First-principles data

Sr<sub>2</sub>PtGe in P2<sub>1</sub>/m by r²SCAN → unscreened plasma frequency 1.97 eV, rms Fermi velocity ⟨v_F²⟩^(1/2) 4.13 ×10⁵ m/s, interconnect figure of merit ρλ 60.7 ×10⁻¹⁶ Ω m², plasma frequency along the direction where it is lowest 0.84 eV, maximum plasma frequency 3.08 eV, resistivity–mean free path product along the best axis 28.2 ×10⁻¹⁶ Ω m²
PdAu<sub>3</sub> in I4/mmm by r²SCAN → unscreened plasma frequency 7.13 eV, rms Fermi velocity ⟨v_F²⟩^(1/2) 10.6 ×10⁵ m/s, interconnect figure of merit ρλ 10.7 ×10⁻¹⁶ Ω m², plasma frequency along the direction where it is lowest 7.03 eV, maximum plasma frequency 7.32 eV, resistivity–mean free path product along the best axis 10.1 ×10⁻¹⁶ Ω m²
Hf<sub>2</sub>MoAl<sub>3</sub> in R-3m by r²SCAN → unscreened plasma frequency 3.82 eV, rms Fermi velocity ⟨v_F²⟩^(1/2) 4.10 ×10⁵ m/s, interconnect figure of merit ρλ 14.7 ×10⁻¹⁶ Ω m², plasma frequency along the direction where it is lowest 3.25 eV, maximum plasma frequency 4.75 eV, resistivity–mean free path product along the best axis 10.3 ×10⁻¹⁶ Ω m²
SrAuGa in P63/mmc by r²SCAN → unscreened plasma frequency 5.52 eV, rms Fermi velocity ⟨v_F²⟩^(1/2) 7.20 ×10⁵ m/s, interconnect figure of merit ρλ 12.5 ×10⁻¹⁶ Ω m², plasma frequency along the direction where it is lowest 5.02 eV, maximum plasma frequency 5.75 eV, resistivity–mean free path product along the best axis 12.0 ×10⁻¹⁶ Ω m²
Zn<sub>3</sub>Ga<sub>2</sub>Al<sub>2</sub> in P-1 by r²SCAN → unscreened plasma frequency 7.82 eV, rms Fermi velocity ⟨v_F²⟩^(1/2) 11.4 ×10⁵ m/s, interconnect figure of merit ρλ 9.76 ×10⁻¹⁶ Ω m², plasma frequency along the direction where it is lowest 6.43 eV, maximum plasma frequency 8.64 eV, resistivity–mean free path product along the best axis 8.58 ×10⁻¹⁶ Ω m²
Ag5RhBr12 in C2/m by r²SCAN+rVV10 → unscreened plasma frequency 0.95 eV, rms Fermi velocity ⟨v_F²⟩^(1/2) 1.15 ×10⁵ m/s, interconnect figure of merit ρλ 68.9 ×10⁻¹⁶ Ω m², plasma frequency along the direction where it is lowest 0.77 eV, maximum plasma frequency 1.11 eV, resistivity–mean free path product along the best axis 53.1 ×10⁻¹⁶ Ω m²
PdAgZn<sub>2</sub> in P2/m by r²SCAN → unscreened plasma frequency 7.22 eV, rms Fermi velocity ⟨v_F²⟩^(1/2) 10.1 ×10⁵ m/s, interconnect figure of merit ρλ 10.1 ×10⁻¹⁶ Ω m², plasma frequency along the direction where it is lowest 6.46 eV, maximum plasma frequency 7.97 eV, resistivity–mean free path product along the best axis 8.70 ×10⁻¹⁶ Ω m²
BaAg<sub>6</sub>Bi<sub>2</sub> in P4/mmm by r²SCAN+rVV10 → unscreened plasma frequency 4.52 eV, rms Fermi velocity ⟨v_F²⟩^(1/2) 7.45 ×10⁵ m/s, interconnect figure of merit ρλ 20.3 ×10⁻¹⁶ Ω m², plasma frequency along the direction where it is lowest 4.42 eV, maximum plasma frequency 4.70 eV, resistivity–mean free path product along the best axis 17.3 ×10⁻¹⁶ Ω m²
YMg4Pt2 in P42/mnm by r²SCAN → unscreened plasma frequency 4.49 eV, rms Fermi velocity ⟨v_F²⟩^(1/2) 5.51 ×10⁵ m/s, interconnect figure of merit ρλ 14.8 ×10⁻¹⁶ Ω m², plasma frequency along the direction where it is lowest 4.10 eV, maximum plasma frequency 5.19 eV, resistivity–mean free path product along the best axis 11.2 ×10⁻¹⁶ Ω m²
Ag3Au3Al2 in P-62m by r²SCAN → unscreened plasma frequency 5.65 eV, rms Fermi velocity ⟨v_F²⟩^(1/2) 9.03 ×10⁵ m/s, interconnect figure of merit ρλ 15.1 ×10⁻¹⁶ Ω m², plasma frequency along the direction where it is lowest 5.30 eV, maximum plasma frequency 6.28 eV, resistivity–mean free path product along the best axis 11.3 ×10⁻¹⁶ Ω m²
NiCu in I41/amd by r²SCAN → unscreened plasma frequency 5.80 eV, rms Fermi velocity ⟨v_F²⟩^(1/2) 3.53 ×10⁵ m/s, interconnect figure of merit ρλ 8.10 ×10⁻¹⁶ Ω m², plasma frequency along the direction where it is lowest 5.75 eV, maximum plasma frequency 5.83 eV, resistivity–mean free path product along the best axis 7.51 ×10⁻¹⁶ Ω m²
Cr<sub>3</sub>FeAs<sub>4</sub> in P2/m by r²SCAN → unscreened plasma frequency 3.08 eV, rms Fermi velocity ⟨v_F²⟩^(1/2) 4.73 ×10⁵ m/s, interconnect figure of merit ρλ 26.7 ×10⁻¹⁶ Ω m², plasma frequency along the direction where it is lowest 2.59 eV, maximum plasma frequency 3.36 eV, resistivity–mean free path product along the best axis 23.3 ×10⁻¹⁶ Ω m²
HfZrMoNi in F-43m by r²SCAN → unscreened plasma frequency 3.48 eV, rms Fermi velocity ⟨v_F²⟩^(1/2) 4.07 ×10⁵ m/s, interconnect figure of merit ρλ 17.5 ×10⁻¹⁶ Ω m²
Y<sub>2</sub>FeNiC in P4/mmm by r²SCAN → unscreened plasma frequency 3.12 eV, rms Fermi velocity ⟨v_F²⟩^(1/2) 3.52 ×10⁵ m/s, interconnect figure of merit ρλ 19.0 ×10⁻¹⁶ Ω m², plasma frequency along the direction where it is lowest 2.21 eV, maximum plasma frequency 4.41 eV, resistivity–mean free path product along the best axis 10.2 ×10⁻¹⁶ Ω m²
Ba3LaY2Te6 in C2/m by r²SCAN+rVV10 → unscreened plasma frequency 3.51 eV, rms Fermi velocity ⟨v_F²⟩^(1/2) 5.97 ×10⁵ m/s, interconnect figure of merit ρλ 24.8 ×10⁻¹⁶ Ω m², plasma frequency along the direction where it is lowest 3.25 eV, maximum plasma frequency 3.63 eV, resistivity–mean free path product along the best axis 23.0 ×10⁻¹⁶ Ω m²
RhIrPdPt in R3m by r²SCAN → unscreened plasma frequency 6.50 eV, rms Fermi velocity ⟨v_F²⟩^(1/2) 4.35 ×10⁵ m/s, interconnect figure of merit ρλ 5.95 ×10⁻¹⁶ Ω m², plasma frequency along the direction where it is lowest 5.26 eV, maximum plasma frequency 7.04 eV, resistivity–mean free path product along the best axis 5.02 ×10⁻¹⁶ Ω m²
Ag2Au3Ga2 in C2/m by r²SCAN → unscreened plasma frequency 6.46 eV, rms Fermi velocity ⟨v_F²⟩^(1/2) 10.3 ×10⁵ m/s, interconnect figure of merit ρλ 12.9 ×10⁻¹⁶ Ω m², plasma frequency along the direction where it is lowest 5.88 eV, maximum plasma frequency 7.39 eV, resistivity–mean free path product along the best axis 10.7 ×10⁻¹⁶ Ω m²
YSc<sub>2</sub>Ag<sub>2</sub> in Cmcm by r²SCAN → unscreened plasma frequency 3.38 eV, rms Fermi velocity ⟨v_F²⟩^(1/2) 3.12 ×10⁵ m/s, interconnect figure of merit ρλ 14.8 ×10⁻¹⁶ Ω m², plasma frequency along the direction where it is lowest 2.60 eV, maximum plasma frequency 3.86 eV, resistivity–mean free path product along the best axis 12.5 ×10⁻¹⁶ Ω m²
Y<sub>2</sub>Ni<sub>16</sub>Ga in R3m by r²SCAN → unscreened plasma frequency 2.90 eV, rms Fermi velocity ⟨v_F²⟩^(1/2) 1.89 ×10⁵ m/s, interconnect figure of merit ρλ 15.6 ×10⁻¹⁶ Ω m², plasma frequency along the direction where it is lowest 2.65 eV, maximum plasma frequency 3.02 eV, resistivity–mean free path product along the best axis 14.7 ×10⁻¹⁶ Ω m²
Cr<sub>2</sub>RuN in R3m by r²SCAN → unscreened plasma frequency 3.01 eV, rms Fermi velocity ⟨v_F²⟩^(1/2) 2.47 ×10⁵ m/s, interconnect figure of merit ρλ 14.9 ×10⁻¹⁶ Ω m², plasma frequency along the direction where it is lowest 2.25 eV, maximum plasma frequency 3.32 eV, resistivity–mean free path product along the best axis 12.5 ×10⁻¹⁶ Ω m²
Sr<sub>2</sub>Au<sub>6</sub>InAl in C2/m by r²SCAN → unscreened plasma frequency 4.01 eV, rms Fermi velocity ⟨v_F²⟩^(1/2) 5.92 ×10⁵ m/s, interconnect figure of merit ρλ 19.8 ×10⁻¹⁶ Ω m², plasma frequency along the direction where it is lowest 3.07 eV, maximum plasma frequency 4.60 eV, resistivity–mean free path product along the best axis 15.4 ×10⁻¹⁶ Ω m²
Hf<sub>4</sub>BN<sub>3</sub> in Pm-3m by r²SCAN → unscreened plasma frequency 5.72 eV, rms Fermi velocity ⟨v_F²⟩^(1/2) 7.66 ×10⁵ m/s, interconnect figure of merit ρλ 12.0 ×10⁻¹⁶ Ω m²
MnRh<sub>6</sub>Al<sub>5</sub> in Cmmm by r²SCAN → unscreened plasma frequency 3.96 eV, rms Fermi velocity ⟨v_F²⟩^(1/2) 7.19 ×10⁵ m/s, interconnect figure of merit ρλ 24.8 ×10⁻¹⁶ Ω m², plasma frequency along the direction where it is lowest 3.64 eV, maximum plasma frequency 4.28 eV, resistivity–mean free path product along the best axis 21.3 ×10⁻¹⁶ Ω m²
La<sub>4</sub>SnAsTe<sub>2</sub> in P2/m by r²SCAN+rVV10 → unscreened plasma frequency 3.06 eV, rms Fermi velocity ⟨v_F²⟩^(1/2) 6.25 ×10⁵ m/s, interconnect figure of merit ρλ 32.9 ×10⁻¹⁶ Ω m², plasma frequency along the direction where it is lowest 2.98 eV, maximum plasma frequency 3.10 eV, resistivity–mean free path product along the best axis 32.0 ×10⁻¹⁶ Ω m²